{"compound": "Sc3Si5 on Si(001), with segregated Mo", "method": "r²SCAN with HSE06 band edges", "remark": "this method failed its lab check", "n-type barrier height [eV]": 0.03, "p-type barrier height [eV]": 1.09}
{"compound": "Ge2As2Te5(0001) covered by Al(111)", "method": "r²SCAN+rVV10 with HSE06 band edges", "remark": "this method failed a lab check: a barrier's change between two metals on one substrate", "n-type barrier height [eV]": 0.0258, "p-type barrier height [eV]": 0.426}
{"compound": "SrSe(100) covered by AuSn(10-11)", "method": "r²SCAN+rVV10 with HSE06 band edges", "remark": "this method failed a lab check: a barrier's change between two metals on one substrate", "n-type barrier height [eV]": 1.37, "p-type barrier height [eV]": 1.57}
{"compound": "Ba3SiO5(112) covered by TiTe2(0001)", "method": "r²SCAN+rVV10 with HSE06 band edges", "remark": "this method failed a lab check: a barrier's change between two metals on one substrate", "n-type barrier height [eV]": 4.40, "p-type barrier height [eV]": 0.54}
{"compound": "CuZn(110) on CaZrO3(001) (orthorhombic perovskite structure)", "method": "r²SCAN+rVV10 with HSE06 band edges", "n-type barrier height [eV]": 2.05}
{"compound": "interface between Pt(311) and GaN(10-10)", "method": "r2SCAN", "remark": "an idealized interface; this method failed its lab check on Si and Ge", "n-type Schottky barrier height [eV]": 1.44, "p-type Schottky barrier height [eV]": 0.92}
{"compound": "P63/mmc Sr(10-11) on P-4m2 InGaP2(112) [zincblende (110)]", "method": "r²SCAN+rVV10 with HSE06 band edges", "remark": "this method failed a lab check: a barrier's change between two metals on one substrate", "n-type barrier height [eV]": 0.588, "p-type barrier height [eV]": 1.19}
{"compound": "Li3Sb(110) covered by YPt2(110), lattice match 3", "method": "r²SCAN+rVV10 with HSE06 band edges", "remark": "this method failed a lab check: a barrier's change between two metals on one substrate", "n-type barrier height [eV]": 0.722, "p-type barrier height [eV]": 0.307}